BaYBr$_4$ (space group C2/c) by r²SCAN+rVV10 -> states at the Fermi level per eV per atom of its element (Ba 5d) 0.11, states at the Fermi level per eV per atom of its element (Y 4d) 0.23, states at the Fermi level per eV per atom of its element (Br 4p) 0.005
Zr2Rh2Ag (space group P4/mbm) by r2SCAN -> states at the Fermi level per eV per atom of its element (Zr 4d) 0.90, states at the Fermi level per eV per atom of its element (Rh 4d) 0.30, states at the Fermi level per eV per atom of its element (Ag 4d) 0.040
Mg$_{12}$Ga$_6$Al (space group R-3) by r2SCAN -> states at the Fermi level per eV per atom of its element (Ga 4s) 0.11, states at the Fermi level per eV per atom of its element (Ga 4p) 0.48, states at the Fermi level per eV per atom of its element (Al 3p) 0.46
EuPdGe$_3$ (space group I4mm) by r2SCAN -> states at the Fermi level per eV per atom of its element (Eu 5d) 0.24, states at the Fermi level per eV per atom of its element (Eu 4f) 0.49, states at the Fermi level per eV per atom of its element (Pd 4d) 0.18, states at the Fermi level per eV per atom of its element (Ge 4s) 0.052, states at the Fermi level per eV per atom of its element (Ge 4p) 0.30
Sc$_2$Hf$_3$Fe$_2$ (space group C2/m) by r2SCAN -> states at the Fermi level per eV per atom of its element (Sc 3d) 0.86, states at the Fermi level per eV per atom of its element (Hf 5d) 0.71, states at the Fermi level per eV per atom of its element (Fe 3d) 0.40
Sc3Si (space group Pnma) by r2SCAN -> states at the Fermi level per eV per atom of its element (Sc 3d) 0.63, states at the Fermi level per eV per atom of its element (Si 3p) 0.083
MgCu$_4$Ge (space group F-43m) by r2SCAN -> states at the Fermi level per eV per atom of its element (Cu 3d) 0.050, states at the Fermi level per eV per atom of its element (Ge 4s) 0.008, states at the Fermi level per eV per atom of its element (Ge 4p) 0.26
Ru$_5$AuAl$_6$ (space group Immm) by r2SCAN -> states at the Fermi level per eV per atom of its element (Ru 4d) 0.53, states at the Fermi level per eV per atom of its element (Au 5d) 0.070, states at the Fermi level per eV per atom of its element (Al 3p) 0.11
Co$_4$Ni$_7$Cu (space group P-3m1) by r2SCAN -> states at the Fermi level per eV per atom of its element (Co 3d) 0.98, states at the Fermi level per eV per atom of its element (Ni 3d) 0.83, states at the Fermi level per eV per atom of its element (Cu 3d) 0.14
HfTiGe (space group P-62m) by r2SCAN -> states at the Fermi level per eV per atom of its element (Hf 5d) 0.48, states at the Fermi level per eV per atom of its element (Ti 3d) 0.72, states at the Fermi level per eV per atom of its element (Ge 4s) 0.007, states at the Fermi level per eV per atom of its element (Ge 4p) 0.076
TiCuZnSn (space group Pmmm) by r2SCAN -> states at the Fermi level per eV per atom of its element (Ti 3d) 1.16, states at the Fermi level per eV per atom of its element (Cu 3d) 0.086, states at the Fermi level per eV per atom of its element (Zn 3d) 0.010, states at the Fermi level per eV per atom of its element (Sn 5s) 0.003, states at the Fermi level per eV per atom of its element (Sn 5p) 0.10
BaSrSnGe (space group Amm2) by r2SCAN -> states at the Fermi level per eV per atom of its element (Ba 5d) 0.40, states at the Fermi level per eV per atom of its element (Sr 4d) 0.26, states at the Fermi level per eV per atom of its element (Sn 5s) 0.018, states at the Fermi level per eV per atom of its element (Sn 5p) 0.17, states at the Fermi level per eV per atom of its element (Ge 4s) 0.025, states at the Fermi level per eV per atom of its element (Ge 4p) 0.19
PdInTiTe$_3$ (space group P2$_1$/m) by r²SCAN+rVV10 -> states at the Fermi level per eV per atom of its element (Pd 4d) 0.45, states at the Fermi level per eV per atom of its element (In 5s) 0.15, states at the Fermi level per eV per atom of its element (In 5p) 0.059, states at the Fermi level per eV per atom of its element (Ti 3d) 0.65, states at the Fermi level per eV per atom of its element (Te 5s) 0.009, states at the Fermi level per eV per atom of its element (Te 5p) 0.34
ZrPd$_2$Pt$_8$ (space group C2/m) by r2SCAN -> states at the Fermi level per eV per atom of its element (Zr 4d) 0.18, states at the Fermi level per eV per atom of its element (Pd 4d) 1.13, states at the Fermi level per eV per atom of its element (Pt 5d) 1.17
SrIrSn5 (space group P4/mmm) by r2SCAN -> states at the Fermi level per eV per atom of its element (Sr 4d) 0.10, states at the Fermi level per eV per atom of its element (Ir 5d) 0.33, states at the Fermi level per eV per atom of its element (Sn 5s) 0.064, states at the Fermi level per eV per atom of its element (Sn 5p) 0.24
FePd$_8$Au$_3$ (space group P-1) by r2SCAN -> states at the Fermi level per eV per atom of its element (Fe 3d) 0.51, states at the Fermi level per eV per atom of its element (Pd 4d) 0.58, states at the Fermi level per eV per atom of its element (Au 5d) 0.17
LaYMg$_2$Ag$_4$ (space group R-3m) by r2SCAN -> states at the Fermi level per eV per atom of its element (La 5d) 1.77, states at the Fermi level per eV per atom of its element (La 4f) 0.12, states at the Fermi level per eV per atom of its element (Y 4d) 1.61, states at the Fermi level per eV per atom of its element (Ag 4d) 0.056
Zr2Be2Tl (space group Cmmm) by r2SCAN -> states at the Fermi level per eV per atom of its element (Zr 4d) 0.78, states at the Fermi level per eV per atom of its element (Tl 6s) 0.004, states at the Fermi level per eV per atom of its element (Tl 6p) 0.26
ZrAgAu2 (space group Pmmn) by r2SCAN -> states at the Fermi level per eV per atom of its element (Zr 4d) 1.25, states at the Fermi level per eV per atom of its element (Ag 4d) 0.048, states at the Fermi level per eV per atom of its element (Au 5d) 0.10
Ca$_3$PaPu$_2$N$_6$ (space group C2/m) by r2SCAN -> states at the Fermi level per eV per atom of its element (Ca 3d) 0.069, states at the Fermi level per eV per atom of its element (Pa 6d) 0.057, states at the Fermi level per eV per atom of its element (Pa 5f) 0.24, states at the Fermi level per eV per atom of its element (Pu 6d) 0.075, states at the Fermi level per eV per atom of its element (Pu 5f) 1.72, states at the Fermi level per eV per atom of its element (N 2p) 0.032
V4W4Mo3 (space group C2/m) by r2SCAN -> states at the Fermi level per eV per atom of its element (V 3d) 0.65, states at the Fermi level per eV per atom of its element (W 5d) 0.28, states at the Fermi level per eV per atom of its element (Mo 4d) 0.31
Ti$_5$TaSn$_2$ (space group I4/mmm) by r2SCAN -> states at the Fermi level per eV per atom of its element (Ti 3d) 0.92, states at the Fermi level per eV per atom of its element (Ta 5d) 0.50, states at the Fermi level per eV per atom of its element (Sn 5s) 0.010, states at the Fermi level per eV per atom of its element (Sn 5p) 0.23
BaRhPuS3 (space group Cmcm) by r2SCAN -> states at the Fermi level per eV per atom of its element (Ba 5d) 0.067, states at the Fermi level per eV per atom of its element (Rh 4d) 0.65, states at the Fermi level per eV per atom of its element (Pu 6d) 0.10, states at the Fermi level per eV per atom of its element (Pu 5f) 0.29, states at the Fermi level per eV per atom of its element (S 3p) 0.13
Ni3Bi4 (space group C2/m) by r2SCAN -> states at the Fermi level per eV per atom of its element (Ni 3d) 0.56, states at the Fermi level per eV per atom of its element (Bi 6s) 0.048, states at the Fermi level per eV per atom of its element (Bi 6p) 0.45